Computed values

Task: estimate the DFT-r2SCAN result for Pt5ZnGe (#123).
Answer: rigidity modulus 73.8 GPa, Young's modulus (Y) 199 GPa, Poisson ratio 0.35, volumetric mass density 16.9 g cm⁻³, bulk modulus −V(∂P/∂V) 214 GPa and elastic anisotropy (universal index) 0.47

Task: estimate the vdW-DF2 result for palladium difluoride (#225).
Answer: formation energy -1.20 eV per atom
When PdF2 (phase not stated) is measured, the formation enthalpy is -468.6 kJ/mol (298.15 K).